Computed values

Formula & Space group & Functional & Result \\
\hline
CsCo2PdBr8 & R-3 & r2SCAN+U+rVV10 & m* of holes parallel to the (001) plane 2.2 m_0; hole effective mass along the c axis 1.9 m_0 \\
KCsGeBr$_4$ & No. 107 & r2SCAN+rVV10 & m* of holes parallel to the (001) plane 0.11 m_0 \\